Crystal & Symmetry & Theory & Result \\
\hline
ZB GaAs & - & DFT (PBE) & conventional cell volume (Z = 4) 189.8 Å³ \\
Ca$_4$S$_3$ & R-3m, No. 166 & rev-vdW-DF2 & volume of the unit cell (hexagonal axes) 534.7 Å³; number of atoms in the cell 21 \\
In$_8$Bi$_3$P$_5$ & C2, No. 5 & DFT (r2SCAN) & cell volume (32 atoms) 1014 Å³ \\
strontianite (SrCO$_3$) & - & r2SCAN+D4 & cell volume 255.6 Å³; number of formula units Z 4; volume per atom 12.78 Å³ \\
Ca$_2$CuZn$_2$P$_3$ & P3m1, No. 156 & r2SCAN+rVV10 & cell volume (8 atoms) 148.7 Å³ \\
CdSnO2 & Pmn21 & r2SCAN+rVV10 & volume of the conventional unit cell (Z = 2) 123.6 Å³ \\
CaHgSi & F-43m, No. 216 & r2SCAN+rVV10 & unit-cell volume 286.7 Å³; number of formula units Z 4 \\
PtBe$_5$ & F-43m, No. 216 & DFT (r2SCAN) & conventional cell volume (24 atoms) 211.7 Å³; volume per atom 8.820 Å³ \\
In$_3$Al$_2$As$_2$Bi$_3$ & Imm2, No. 44 & DFT (LDA) & cell volume (20 atoms) 609.6 Å³; volume per atom 30.48 Å³ \\
Sr$_2$Li$_2$SiGe & P4mm, No. 99 & MACE-MPA-0 (machine-learned potential) & unit-cell volume 148.3 Å³; number of atoms in the cell 6 \\
WS$_2$ & P-62c, No. 190 & HSE06+D3 & unit cell volume 734.6 Å³; number of formula units Z 14; volume per atom 17.49 Å³ \\
CaCo5HfNi5 & Cmm2, No. 35 & MACE-MPA-0 (machine-learned potential) & conventional cell volume 320.7 Å³; number of atoms in the cell 24; volume per atom 13.36 Å³ \\